Calculated properties

formula  symmetry  functional  cell volume V [Å³]  number of formula units Z
Mo2C (molybdenum carbide)  P-31m, No. 162  r²SCAN  112.0  3